1. tetragonal Ti3Ge in I-4, #82: r2SCAN shear modulus 64 GPa, Young's modulus 165 GPa
2. rocksalt germanium selenide in Fm-3m, #225: PBEsol shear modulus 50 GPa, Young's modulus 120 GPa
3. Ti3VMo in R3m: r2SCAN shear modulus 45 GPa, Young's modulus 121 GPa
4. tetragonal Zn2MgSr3 in P4/mmm, #123: r2SCAN shear modulus 16.4 GPa, Young's modulus 40.3 GPa, Poisson ratio 0.23, density 3.65 g/cm³, hydrostatic bulk modulus 24.8 GPa, universal anisotropy index 0.53